DFT results

Q: What does r2SCAN meta-GGA give for the V-W-Al compound V₄W₂Al₃ (space group P1̄)?
A: The states at the Fermi level is 0.54 per eV per atom.

Q: What does r2SCAN meta-GGA give for the Y-Ir-Zn compound YIrZn (space group Cmcm)?
A: The states at the Fermi level is 0.47 per eV per atom.

Q: What does r2SCAN meta-GGA give for the Fe-Co-Al compound Fe₂Co₂Al (space group R3̄m)?
A: The states at the Fermi level is 0.41 per eV per atom.

Task: estimate the r2SCAN meta-GGA result for the Mn-Ni-Al compound Mn₂Ni₅Al (space group Fmmm).
Answer: states at the Fermi level 0.72 per eV per atom

Q: What does r2SCAN meta-GGA give for lanthanum iridium indium silicide (La₂Ir₄InSi₃) (space group P4̄m2)?
A: The states at the Fermi level is 0.55 per eV per atom.

Q: What does r2SCAN meta-GGA give for Ti2IrPtCu2In2 (space group P-4m2)?
A: The states at the Fermi level is 0.64 per eV per atom.

Q: What does r2SCAN meta-GGA give for the Ca-Ta-Ir-Ga compound Ca₂TaIr₄Ga₃ (space group P4̄m2)?
A: The states at the Fermi level is 0.41 per eV per atom.

Q: What does r2SCAN meta-GGA give for RuIr (space group Pmmn)?
A: The states at the Fermi level is 0.84 per eV per atom.

Q: What does r2SCAN meta-GGA give for calcium ruthenium antimonide (CaRu₂Sb₂) (space group I4/mmm)?
A: The states at the Fermi level is 0.32 per eV per atom.

Task: estimate the r2SCAN meta-GGA result for hafnium zirconium niobium oxide (HfZr₂NbO) (space group P4/mmm).
Answer: states at the Fermi level 0.55 per eV per atom

Task: estimate the r2SCAN meta-GGA result for the V-Ru-Rh compound V₂Ru₃Rh₃ (space group Pmmm).
Answer: states at the Fermi level 0.90 per eV per atom

Q: What does r2SCAN meta-GGA give for niobium chromium phosphide (NbCr₂P) (space group Cmcm)?
A: The states at the Fermi level is 0.55 per eV per atom.